Q: What does r2SCAN+rVV10 give for MgB [R-3m]?
A: The unit-cell volume (hexagonal axes, Z = 6) is 150.8 Å³.

Task: estimate the SevenNet-0 (machine-learned potential) result for BaGa2O4 [C2].
Answer: unit-cell volume (28 atoms) 460.1 Å³

Q: What does HSE06 give for IrMo [P-6m2]?
A: The unit-cell volume is 28.99 Å³ and the number of atoms in the cell is 2.

Task: estimate the r2SCAN result for BiLa3O3 [C2/c].
Answer: unit-cell volume (56 atoms) 1390 Å³

Task: estimate the r2SCAN result for HfMgH4 [R-3m].
Answer: unit-cell volume (hexagonal axes, 36 atoms) 310.3 Å³

Task: estimate the r2SCANh result for CsSH [I4/m].
Answer: unit-cell volume 629.5 Å³, number of atoms in the cell 24 and volume per atom 26.23 Å³

Task: estimate the r2SCAN+rVV10 result for La2InAlO6 [Cmc21].
Answer: unit-cell volume 572.4 Å³, number of formula units Z 4 and volume per atom 14.31 Å³

Task: estimate the r2SCAN+SOC result for Cd3Pt2Sr [P6/mmm].
Answer: unit-cell volume (6 atoms) 131.8 Å³ and volume per atom 21.96 Å³

Q: What does SevenNet-0 (machine-learned potential) give for GeHfO3 [I4/m]?
A: The unit-cell volume (Z = 8) is 677.1 Å³.

Task: estimate the N12 result for Ir4SbAs3Se4 [R3].
Answer: unit-cell volume (hexagonal axes) 642.6 Å³, number of formula units Z 3 and volume per atom 17.85 Å³

Q: What does r2SCAN give for purple plague (AuAl2)?
A: The unit-cell volume is 217.1 Å³, the number of atoms in the cell is 12 and the volume per atom is 18.09 Å³.

Task: estimate the PBE+D3(BJ) result for tetradymite-type Sb2SeTe2 [R-3m].
Answer: unit-cell volume (hexagonal axes) 445.2 Å³ and number of atoms in the cell 15

Task: estimate the PBEsol result for cubic antiperovskite Ca3GeO [Pm-3m].
Answer: unit-cell volume (5 atoms) 102.6 Å³

Task: estimate the SCAN result for BiAgRbCs [Amm2].
Answer: unit-cell volume 672.7 Å³ and number of formula units Z 4

Task: estimate the r2SCAN result for ScNi3Be [Pm-3m].
Answer: unit-cell volume 61.15 Å³, number of atoms in the cell 5 and volume per atom 12.23 Å³

Q: What does HSE06 give for rock-salt CaTe [Fm-3m]?
A: The unit-cell volume is 259.8 Å³, the number of atoms in the cell is 8 and the volume per atom is 32.48 Å³.

Task: estimate the vdW-DF-cx result for CuCaPN [P4/nmm].
Answer: unit-cell volume 113.0 Å³ and number of formula units Z 2

Task: estimate the CHGNet 0.3.0 (machine-learned potential) result for ReMoO6 [P4/mmm].
Answer: unit-cell volume (Z = 1) 111.9 Å³

Task: estimate the PBEsol result for Ag5Ta [P-62m].
Answer: unit-cell volume (Z = 1) 99.72 Å³ and volume per atom 16.62 Å³

Task: estimate the LDA result for Sc2SeTe2 [R3m].
Answer: unit-cell volume (hexagonal axes, 15 atoms) 395.7 Å³

Task: estimate the r2SCAN result for Nb2TiN3 [P-6m2].
Answer: unit-cell volume (Z = 1) 62.88 Å³

Task: estimate the r2SCAN+D3(BJ) result for WTiSe4 [P-6m2].
Answer: unit-cell volume (Z = 1) 127.4 Å³

Task: estimate the PBEsol result for ZnBe4Se5 [I-4m2].
Answer: unit-cell volume (Z = 2) 359.2 Å³

Q: What does r2SCAN give for Cu4MgP2 [P42/mnm]?
A: The unit-cell volume (Z = 2) is 189.6 Å³.

Task: estimate the PBEsol result for Al2ScBiO6 [R3].
Answer: unit-cell volume (hexagonal axes, 30 atoms) 311.3 Å³ and volume per atom 10.38 Å³

Q: What does PBEsol give for L12-ordered PtFe3?
A: The unit-cell volume (Z = 1) is 49.30 Å³.

Q: What does r2SCAN give for BiSr2Br [R-3m]?
A: The unit-cell volume (hexagonal axes) is 456.0 Å³, the number of formula units Z is 3 and the volume per atom is 38.00 Å³.

Q: What does LDA give for Cs2RbOCl [P4/mbm]?
A: The unit-cell volume (Z = 2) is 310.5 Å³.

Q: What does MACE-MPA-0 (machine-learned potential) give for HgZn2O3 [P3m1]?
A: The unit-cell volume (Z = 1) is 85.06 Å³.

Q: What does B3LYP give for Rb5GeO3N2H3 [P-1]?
A: The unit-cell volume is 543.5 Å³, the number of formula units Z is 2 and the volume per atom is 19.41 Å³.

Q: What does HSE06 give for TaHfN2 [I41/amd]?
A: The unit-cell volume (Z = 4) is 175.9 Å³.

Q: What does r2SCAN give for Sr2Pd3AgSn4 [P-4m2]?
A: The unit-cell volume (10 atoms) is 237.0 Å³ and the volume per atom is 23.70 Å³.